Computed values

Na3Ca3InP4 in P63mc
functional: r²SCAN
energy above the ground-state hull: 5 meV/atom
cohesive energy of the solid: 3.23 eV atom⁻¹
ρ: 2.64 g/cm³
experiment: Na3Ca3InP4 (phase not stated): density = 2.62 g/cm³ (200 K, hexagonal, X-ray density)

Sr6Ag2Ga in No. 69
functional: r²SCAN
B0: 21 GPa

Nb4VS8 in No. 194
functional: r²SCAN
plasma frequency: 1.91 eV
root mean square (RMS) electron velocity on the Fermi surface: 2.59 ×10⁵ m/s
ρλ: 37.4 ×10⁻¹⁶ Ω m²
minimum unscreened plasma frequency: 1.01 eV
max. plasma freq.: 2.22 eV
ρλ along the most favorable axis: 28.4 ×10⁻¹⁶ Ω m²

VPd5Au6 in No. 65
functional: r²SCAN
absolute value of the spin moment μS at the V site (SOC included): 2.17 μ_B